| crystal | space group | method | result |
|---|---|---|---|
| MgZnBi4Se8 | R3m, no. 160 | HSE | unit cell volume (hexagonal axes) 1229 Å³; number of formula units Z 3 |
| CuSiO3 | Pmma, no. 51 | HSE | unit cell volume (Z = 2) 126.9 Å³; volume per atom 12.69 Å³ |
| WPd3 | Pmmn, no. 59 | r²SCAN | conventional cell volume 118.4 Å³; number of atoms in the cell 8; volume per atom 14.80 Å³ |
| Zr2Co2Ni | Immm, no. 71 | PET-OMat-S (machine-learned potential) | unit cell volume 151.3 Å³; number of atoms in the cell 10; volume per atom 15.13 Å³ |
| Li3Ni2Al4 | P-3m1, no. 164 | r²SCAN | conventional cell volume 115.6 Å³; number of formula units Z 1 |
| LuHf2Ru3Si3 | Ama2 | r2SCAN+rVV10 | unit cell volume (Z = 4) 564.8 Å³; volume per atom 15.69 Å³ |
| Ta3VW2C3 | P3m1, no. 156 | r²SCAN | unit cell volume 115.8 Å³; number of atoms in the cell 9 |
| Ga4NAs3 | Amm2, no. 38 | GGA-PBEsol | volume of the conventional unit cell (16 atoms) 312.2 Å³ |
| Cu2Sb-type MnAlGe | - | GGA-PBEsol | unit cell volume 86.28 Å³; number of atoms in the cell 6; volume per atom 14.38 Å³ |
| Ti5Nb | Cmmm, no. 65 | GGA-PBEsol | volume of the conventional unit cell 200.5 Å³; number of formula units Z 2; volume per atom 16.71 Å³ |
| Sc3RhGaAl2SnGe | Pm, no. 6 | HSE | volume of the unit cell (9 atoms) 164.4 Å³; volume per atom 18.27 Å³ |
| D023 HfAl3 | - | r²SCAN | volume of the conventional unit cell 269.6 Å³; number of atoms in the cell 16 |
| SrCaAlGeO6 | F-43m | r2SCAN+rVV10 | unit cell volume 424.0 Å³; number of formula units Z 4; volume per atom 10.60 Å³ |
| PuAu5 | P6/mmm, no. 191 | PET-OMat-S (machine-learned potential) | unit-cell volume (Z = 1) 126.8 Å³ |
| Ga2S2Se | I4_1md, no. 109 | r²SCAN | conventional cell volume (20 atoms) 498.1 Å³; volume per atom 24.91 Å³ |
| Li2YGa | Fm-3m, no. 225 | GGA-PBE | unit cell volume (Z = 4) 288.3 Å³; volume per atom 18.02 Å³ |
| CuAl6 | I4/mmm | SevenNet-l3i5 (machine-learned potential) | volume of the unit cell (14 atoms) 218.7 Å³ |
| NbPd5Ag2 | I4/mmm, no. 139 | r²SCAN | unit cell volume (16 atoms) 251.4 Å³ |
| CoSi | C2/m | r²SCAN | cell volume V (8 atoms) 95.31 Å³ |
| CdTaN2 | I4_1/amd, no. 141 | TM | unit cell volume (Z = 4) 190.4 Å³; volume per atom 11.90 Å³ |
| HfSnO4 | I4_1/amd, no. 141 | LDA | volume of the conventional unit cell (24 atoms) 300.5 Å³ |
| Pb2BiTaO6 | P4/mmm, no. 123 | r²SCAN | unit cell volume (Z = 1) 152.6 Å³ |
| Mn2ZrW2I14 | C2, no. 5 | r2SCAN+U+rVV10 | cell volume V (Z = 2) 1401 Å³ |
| In3ScN4 | Pm | GGA-PBE | cell volume 125.6 Å³; number of formula units Z 1 |